Calculated properties

DFT-r2SCAN run on Sr3Al2As4 [C2/c, No. 15] finished: As–neighbour distance averaged over the 2 closest atoms = 2.496 angstrom